A C interstitial defect (C_i) in amorphous O-Al-Hf (25 at.% Al and 12.5 at.% Hf, balance O) (⟨…⟩ over sites) was studied in r2SCAN (remark: the same calculation in HSE06 failed its lab check; a learned potential made the glass), where its (2-/3-) level relative to the valence band maximum equals 3.65 eV, its (3-/4-) level relative to the valence band maximum equals 2.92 eV, its (4+/2+) level relative to the valence band maximum equals 1.57 eV, its (2+/0) level relative to the valence band maximum equals 2.73 eV, its (+/-) level relative to the valence band maximum equals 2.71 eV and its (0/2-) level relative to the valence band maximum equals 2.84 eV.
A vacancy on the S sublattice (V_S) in Dy4S4Te3 (space group C2/m, No. 12) (4g site at (0, 0.28, 0)) was studied in r2SCAN+rVV10 with HSE06 band edges (remark: further charges may be stable; 4f levels left out), where its (2+/+) level relative to the valence band maximum equals 1.33 eV, its (2+/+) level's depth below the conduction band minimum equals 0.74 eV, its (+/0) level relative to the valence band maximum equals 1.36 eV and its (+/0) level's depth below the conduction band minimum equals 0.71 eV.
A substitutional Cl impurity at the O site (Cl_O) in orthorhombic barium titanate (4e site (0.5, 0.24, 0.27)) was studied in r2SCAN with HSE06 band edges (remark: further charges may be stable; By its imaginary polar vibration the perfect crystal would distort at 0 K, and these numbers are for the undistorted form), where its (+/0) level relative to the valence band maximum equals 3.44 eV.
Within r2SCAN with HSE06 band edges, Zn on Cu's site in KCu3Te2 (space group C2/m) (site 4i at 0.09 0 0.41) is found to have a (+/0) level relative to the valence band maximum of 0.73 eV, a (+/0) level's depth below the conduction band minimum of 0.63 eV, a (0/-) level relative to the valence band maximum of 0.84 eV and a (0/-) level's depth below the conduction band minimum of 0.52 eV.
Within HSE06, a substitutional Cl impurity at the O site (Cl_O) in Ba4Ga2O7 (space group P21/c, No. 14) (4e site (0.01, 0.66, 0.18)) is found to have a (+/-) level relative to the valence band maximum of 4.19 eV and a (+/-) level's depth below the conduction band minimum of 0.86 eV.
Li on Ca's site in CaMgGe2O6 (space group C2/c) was studied in r2SCAN with HSE06 band edges, where its (0/-) level relative to the valence band maximum equals 1.48 eV and its (0/-) level's depth below the conduction band minimum equals 3.69 eV.
Within r2SCAN with HSE06 band edges, a Sn-on-Ba antisite (Sn_Ba) in Ba2O8Sn3 (space group C2/m, No. 12) (remark: further charges may be stable) is found to have a (2+/0) level relative to the valence band maximum of 1.70 eV and a (2+/0) level's depth below the conduction band minimum of 2.17 eV.
Within HSE06, Mg on Al's site next to Ti on Al's site in α-Al2O3 (space group R-3c) is found to have a (+/0) level relative to the valence band maximum of 0.32 eV, a (+/0) level's depth below the conduction band minimum of 7.79 eV, a (0/-) level relative to the valence band maximum of 4.54 eV, a (0/-) level's depth below the conduction band minimum of 3.57 eV, a (-/2-) level relative to the valence band maximum of 6.81 eV and a (-/2-) level's depth below the conduction band minimum of 1.30 eV.
Within HSE06, a substitutional Mn impurity at the Mg site (Mn_Mg) in CaMg3N4Si (space group I41/a, No. 88) (Wyckoff site 16f, x = 0.02, y = 0.09, z = 0.06) is found to have a (2+/+) level relative to the valence band maximum of 0.60 eV, a (2+/+) level's depth below the conduction band minimum of 3.10 eV, a (+/0) level relative to the valence band maximum of 1.17 eV, a (+/0) level's depth below the conduction band minimum of 2.53 eV, a (0/-) level relative to the valence band maximum of 3.44 eV and a (0/-) level's depth below the conduction band minimum of 0.27 eV.
Within r2SCAN, the vacancy–Ca complex (V_O–Ca_Zr) in monoclinic zirconia is found to have a (0/-) level relative to the valence band maximum of 3.43 eV and a (-/2-) level relative to the valence band maximum of 4.11 eV.
Within DD-RSH-CAM, a substitutional F impurity at the Se site (F_Se) in antifluorite sodium selenide is found to have a (+/0) level relative to the valence band maximum of 3.44 eV, a (+/0) level's depth below the conduction band minimum of 0.85 eV, a (0/-) level relative to the valence band maximum of 4.14 eV and a (0/-) level's depth below the conduction band minimum of 0.16 eV.
Within r2SCAN with HSE06 band edges, Y on Ca's site in CaSe2O5 (space group Pbca) is found to have a (+/0) level relative to the valence band maximum of 2.62 eV and a (+/0) level's depth below the conduction band minimum of 2.28 eV.